DFT results

compound	symmetry	case	theory	result	measured
gamma-TiAl	P4/mmm	at 8 GPa	DFT-PBEsol	lowest optical phonon at the zone centre (negative if imaginary) 293.4 cm⁻¹; mean linear thermal expansion coefficient at 300 K 7.101 10⁻⁶/K; mean Grüneisen parameter at 300 K 1.282; heat capacity at constant pressure at 300 K 44.96 J/(mol K); entropy at 298.15 K 44.70 J/(mol K)	TiAl (δ) at ambient pressure: standard entropy 52.3 J/(mol K) (298 K); TiAl (L1_0, P4/mmm) at ambient pressure: linear thermal expansion coefficient 11 10⁻⁶/K
rhombohedral Ba₃Lu₂Hf₃O₁₂	R3	-	r2SCAN, harmonic, at constant volume	harmonic heat capacity at 298 K by r2SCAN 412 J/(mol K)	-
trigonal LaYAg₂Te₄	P3̄m1	element: Ag	PBEsol, harmonic	ratio of the lowest phonon gap's upper edge to its lower (1 if there is no gap) by PBEsol 1; zero-point energy by PBEsol 17.2 meV per atom; vibrational entropy at 298 K by PBEsol 379.2 J/(mol K); mean frequency of Ag's vibrations by PBEsol 61 cm⁻¹; mean force constant of Ag by PBEsol 26 N/m; root-mean-square displacement of Ag along one axis at 0 K by PBEsol 0.0529 Å	-
cubic HfIr₃	Pm3̄m	-	DFT (LDA)	lowest optical phonon at the zone centre (negative if imaginary) 138.1 cm⁻¹; mean linear thermal expansion coefficient at 300 K 6.229 10⁻⁶/K; mean Grüneisen parameter at 300 K 2.239; heat capacity at constant pressure at 300 K 98.88 J/(mol K); entropy at 298.15 K 142.36 J/(mol K)	-
trigonal In₂GaN₃	P3̄m1	-	DFT-PBEsol	lowest optical phonon at the zone centre (negative if imaginary) 105.5 cm⁻¹; mean linear thermal expansion coefficient at 300 K 14.18 10⁻⁶/K; thermal expansion coefficient across the c axis at 300 K 15.02 10⁻⁶/K; thermal expansion coefficient along the c axis at 300 K 12.50 10⁻⁶/K; mean Grüneisen parameter at 300 K 2.680; heat capacity at constant pressure at 300 K 130.62 J/(mol K)	-
Li2AuGe	F-43m	-	PET-OMAD-S (machine-learned potential)	lowest optical phonon at the zone centre (negative if imaginary) 126.1 cm⁻¹; mean linear thermal expansion coefficient at 300 K 21.75 10⁻⁶/K; mean Grüneisen parameter at 300 K 1.796; heat capacity at constant pressure at 300 K 92.24 J/(mol K); entropy at 298.15 K 124.80 J/(mol K)	-
delafossite CuInO₂	-	-	DFT-PBEsol	lowest optical phonon at the zone centre (negative if imaginary) 125.0 cm⁻¹; mean linear thermal expansion coefficient at 300 K 4.143 10⁻⁶/K; thermal expansion coefficient across the c axis at 300 K 4.936 10⁻⁶/K; thermal expansion coefficient along the c axis at 300 K 2.557 10⁻⁶/K; mean Grüneisen parameter at 300 K 0.647; heat capacity at constant pressure at 300 K 80.80 J/(mol K)	-
tetragonal AlBAs₂	P4̄m2	-	DFT-PBEsol	mean linear thermal expansion coefficient at 300 K 4.805 10⁻⁶/K; mean Grüneisen parameter at 300 K 0.732; heat capacity at constant pressure at 300 K 81.80 J/(mol K); entropy at 298.15 K 90.08 J/(mol K)	-
tetragonal LiSrAlAs₂	I4̄m2	element: Sr	a learned potential, harmonic, at constant volume, on a structure that the potential relaxed and DFT didn't	harmonic heat capacity at 298 K by a learned potential 112.0 J/(mol K)	-
tetragonal Li₂CaY₄Cu₃	P4/mmm	element: Ca	a learned potential, harmonic, on a structure that the potential relaxed and DFT didn't	ratio of the lowest phonon gap's upper edge to its lower (1 if there is no gap) by a learned potential 1.27; zero-point energy by a learned potential 26.2 meV per atom; vibrational entropy at 298 K by a learned potential 387 J/(mol K); mean frequency of Ca's vibrations by a learned potential 126 cm⁻¹; root-mean-square displacement of Ca along one axis at 298 K by a learned potential 0.163 Å	-
rhombohedral ScYN₂	R3m	-	DFT-PBEsol	lowest optical phonon at the zone centre (negative if imaginary) 112.0 cm⁻¹; mean electronic relative permittivity 6.822; mean linear thermal expansion coefficient at 300 K 3.857 10⁻⁶/K; mean Grüneisen parameter at 300 K 0.745; heat capacity at constant pressure at 300 K 78.44 J/(mol K); entropy at 298.15 K 76.68 J/(mol K)	-
rhombohedral Sc₂RhAl₃	R3̄m	-	r2SCAN, harmonic, at constant volume	harmonic heat capacity at 298 K by r2SCAN 135.0 J/(mol K)	-
hexagonal CaPd₅	P6/mmm	-	PET-OMAD-S (machine-learned potential)	lowest optical phonon at the zone centre (negative if imaginary) 59.90 cm⁻¹; mean linear thermal expansion coefficient at 300 K 10.19 10⁻⁶/K; mean Grüneisen parameter at 300 K 1.811; heat capacity at constant pressure at 300 K 145.14 J/(mol K); entropy at 298.15 K 221.58 J/(mol K)	-
CaTl3	Pm-3m	-	DFT-PBEsol	lowest optical phonon at the zone centre (negative if imaginary) 52.25 cm⁻¹; mean linear thermal expansion coefficient at 300 K 27.80 10⁻⁶/K; mean Grüneisen parameter at 300 K 2.128; heat capacity at constant pressure at 300 K 105.20 J/(mol K); entropy at 298.15 K 219.72 J/(mol K)	-
LiBF4	I41/amd	-	a learned potential, harmonic, at constant volume, on a structure that the potential relaxed and DFT didn't	harmonic heat capacity at 298 K by a learned potential 105.0 J/(mol K)	-
LiMo2Al5	P4/mmm	-	PBEsol, harmonic	ratio of the lowest phonon gap's upper edge to its lower (1 if there is no gap) by PBEsol 1.08; zero-point energy by PBEsol 52.7 meV per atom; vibrational entropy at 298 K by PBEsol 169.6 J/(mol K); harmonic heat capacity at 298 K by PBEsol 168.8 J/(mol K)	-
NaSnN	P63mc	-	PET-OMAD-S (machine-learned potential)	lowest optical phonon at the zone centre (negative if imaginary) 43.63 cm⁻¹; mean linear thermal expansion coefficient at 300 K 15.74 10⁻⁶/K; thermal expansion coefficient across the c axis at 300 K 8.089 10⁻⁶/K; thermal expansion coefficient along the c axis at 300 K 31.04 10⁻⁶/K; mean Grüneisen parameter at 300 K 1.230; heat capacity at constant pressure at 300 K 65.61 J/(mol K)	-
NaNiBO3	P213	-	r2SCAN+U, quasi-harmonic to first order, at constant pressure, with the electrons' part, if any	heat capacity at constant pressure at 300 K by r2SCAN+U 107.4 J/(mol K)	-
chalcopyrite AgGaTe₂	-	-	DFT-PBEsol	mean linear thermal expansion coefficient at 300 K 6.487 10⁻⁶/K; mean Grüneisen parameter at 300 K 0.712; heat capacity at constant pressure at 300 K 96.96 J/(mol K); entropy at 298.15 K 177.36 J/(mol K)	linear thermal expansion coefficient 4.2 10⁻⁶/K, standard entropy 186.8 J/(mol K) (298 K, EMF)
cubic W	Im3̄m	-	PET-OMAD-S (machine-learned potential)	mean linear thermal expansion coefficient at 300 K 5.191 10⁻⁶/K; mean Grüneisen parameter at 300 K 1.824; heat capacity at constant pressure at 300 K 24.00 J/(mol K); entropy at 298.15 K 33.85 J/(mol K)	linear thermal expansion coefficient 4.6 10⁻⁶/K (bcc, 300 K), Grüneisen parameter 1.62 (bcc), heat capacity 24.6 J/(mol K) (bcc, 293 K), standard entropy 33.5 J/(mol K) (bcc, 298 K)
cubic IrPt₃	Pm3̄m	-	PET-OMAD-S (machine-learned potential)	mean linear thermal expansion coefficient at 300 K 6.511 10⁻⁶/K; mean Grüneisen parameter at 300 K 2.128; heat capacity at constant pressure at 300 K 97.60 J/(mol K); entropy at 298.15 K 153.52 J/(mol K)	-
Sr2PI	R-3m	-	DFT-PBEsol	lowest optical phonon at the zone centre (negative if imaginary) 62.19 cm⁻¹; mean linear thermal expansion coefficient at 300 K 18.24 10⁻⁶/K; thermal expansion coefficient across the c axis at 300 K 15.26 10⁻⁶/K; thermal expansion coefficient along the c axis at 300 K 24.20 10⁻⁶/K; mean Grüneisen parameter at 300 K 1.440; heat capacity at constant pressure at 300 K 98.44 J/(mol K)	-
CsCl-type YAg	-	-	DFT-PBEsol	mean linear thermal expansion coefficient at 300 K 13.03 10⁻⁶/K; mean Grüneisen parameter at 300 K 1.642; heat capacity at constant pressure at 300 K 50.86 J/(mol K); entropy at 298.15 K 94.34 J/(mol K)	-
rhombohedral CoAl₃O₆	R3	-	PBEsol, quasi-harmonic to first order, at constant pressure	heat capacity at constant pressure at 300 K by PBEsol 166 J/(mol K)	-